Simulation summary

Calculations on orthorhombic ZrMo₂O₈ with r2SCAN yield an electron band mass of 0.98 m_e.